compound	symmetry	method	free-carrier plasma energy without interband screening [eV]	ħω of the lowest plasmon [eV]	solar absorptance at zero transmittance [%]	visible light transmission (VLT) through a 10 nm film [%]	mean ε2 over 800–2500 nm (interband only, no Drude term)
cubic Mn2RhZn	F-43m, no. 216	DFT-r2SCAN	3.57	14.00	44	20	33